When RaHfF₆ (Fm-3m, #225) is calculated with DFT-PBEsol, the volume of the unit cell (32 atoms) is 808.0 Å³ and the volume per atom is 25.25 Å³. When TiNb₂B₂ (P4/mbm, #127) is calculated with DFT-PBE, the volume of the unit cell (Z = 2) is 123.4 Å³. We ran DFT-PBE on YCd4SbSO3 (P4mm) and found that its volume of the unit cell (10 atoms) is 201.3 Å³. We ran DFT-r2SCAN on Al₃Si₂ (R-3m, #166) and found that its volume of the unit cell (hexagonal axes) is 224.2 Å³ and its number of atoms in the cell is 15. We ran DFT-PBEsol on Mo₃Al₈ (C2/m, #12) and found that its volume of the unit cell is 326.5 Å³ and its number of atoms in the cell is 22. When Cd₃STe₂ (Imm2, #44) is calculated with r2SCAN+rVV10, the volume of the unit cell is 374.5 Å³, the number of atoms in the cell is 12 and the volume per atom is 31.21 Å³. We ran DFT-HSE06 on FeIrPdGa (F-43m, #216) and found that its volume of the unit cell is 224.1 Å³ and its number of formula units Z is 4. When MnFe2Hg (P4/nmm) is calculated with DFT-r2SCAN, the volume of the unit cell (8 atoms) is 120.2 Å³. When InRuO₃ (P6₃, #173) is calculated with DFT-r2SCAN, the volume of the unit cell (30 atoms) is 348.6 Å³. We ran DFT-PBEsol on VW₂ (Fmmm, #69) and found that its volume of the unit cell is 177.9 Å³ and its number of formula units Z is 4. When Li₃Zr₃TiNi₄In₃Pb (R3m, #160) is calculated with DFT-HSE06, the volume of the unit cell (hexagonal axes, 45 atoms) is 725.8 Å³. When CsMgAsO₄·6H₂O (F-43m, #216) is calculated with r2SCAN+rVV10, the volume of the unit cell (100 atoms) is 1037 Å³. When InAlN₂ (P-6m2, #187) is calculated with DFT-PBE, the volume of the unit cell is 51.67 Å³ and the number of formula units Z is 1. We ran PET-OMat-S (machine-learned potential) on CaRh2GaSi (I4mm) and found that its volume of the unit cell (10 atoms) is 178.0 Å³ and its volume per atom is 17.80 Å³. We ran LAK on orthorhombic PdSe2 (Pbca) and found that its volume of the unit cell (12 atoms) is 302.6 Å³. We ran DFT-r2SCAN on FeCoAl₂ (P4/mmm, #123) and found that its volume of the unit cell (4 atoms) is 47.08 Å³. When LaOs3Si2 (P6/mmm) is calculated with DFT-PBE, the volume of the unit cell is 102.5 Å³ and the number of formula units Z is 1. When LuPdAl (Pnma, #62) is calculated with DFT-r2SCAN, the volume of the unit cell is 226.1 Å³, the number of formula units Z is 4 and the volume per atom is 18.84 Å³. We ran r2SCAN+D3(BJ) on GeSi2C3 (P3m1) and found that its volume of the unit cell is 64.84 Å³ and its number of formula units Z is 1. When Mo₂S₃Se (R3m, #160) is calculated with MACE-MPA-0+D3(BJ) (machine-learned potential), the volume of the unit cell (hexagonal axes, 18 atoms) is 327.6 Å³. We ran DFT-PBE on TiO₂ (Pnma, #62) and found that its volume of the unit cell (12 atoms) is 204.6 Å³. When Ta₅GaB₂ (I4/mcm, #140) is calculated with DFT-r2SCAN, the volume of the unit cell (32 atoms) is 456.3 Å³ and the volume per atom is 14.26 Å³. We ran DFT-PBEsol on CaCo₃ZnAl (P2/m, #10) and found that its volume of the unit cell is 87.50 Å³ and its number of atoms in the cell is 6. We ran PET-OMat-S (machine-learned potential) on Cr2Ti3Hf2N7 (R3m) and found that its volume of the unit cell (hexagonal axes, 42 atoms) is 417.8 Å³. When Au2ZnGeS4 (I-4) is calculated with OFR2, the volume of the unit cell is 333.6 Å³ and the number of atoms in the cell is 16. We ran MACE-MPA-0 (machine-learned potential) on MgVGe (P4/nmm, #129) and found that its volume of the unit cell (Z = 2) is 101.0 Å³. We ran DFT-r2SCAN on WMoAs2Se2 (Amm2) and found that its volume of the unit cell is 487.4 Å³ and its number of formula units Z is 4. When BaCdH₄ (Pnma, #62) is calculated with DFT-r2SCAN, the volume of the unit cell is 369.6 Å³ and the number of atoms in the cell is 24. When InSb (P4₂/mnm, #136) is calculated with DFT (LDA), the volume of the unit cell (Z = 4) is 281.6 Å³. We ran SevenNet-l3i5 (machine-learned potential) on InAlO₃ (R3c, #161) and found that its volume of the unit cell (hexagonal axes) is 316.8 Å³, its number of formula units Z is 6 and its volume per atom is 10.56 Å³. We ran DFT-r2SCAN on ZrFe3 (R-3m) and found that its volume of the unit cell (hexagonal axes) is 513.7 Å³ and its number of formula units Z is 9. When CaSn(AsO₄)₂ (C2/m, #12) is calculated with DFT-r2SCAN, the volume of the unit cell is 325.4 Å³ and the number of formula units Z is 2.